| Crystal | Symmetry | Method | Ce(III) 5d level depth below EC (est.) [eV] |
|---|---|---|---|
| cubic Sr3Al2Si3O12 | Ia-3d | PBEsol, at the ground state's structure | 1.10 |
| orthorhombic Rb2GdScO4 | Pbcn | r2SCAN+U, at the ground state's structure | 0.32 |